Computed values

Compound, Symmetry, Functional, Result
La3Pt2Sn3, "Cmcm, No. 63", r²SCAN, unit cell volume (32 atoms) 843.5 Å³; volume per atom 26.36 Å³
CuAlSiSe4, "Aem2, No. 39", PET-OMAD-S (machine-learned potential), unit cell volume (28 atoms) 617.4 Å³; volume per atom 22.05 Å³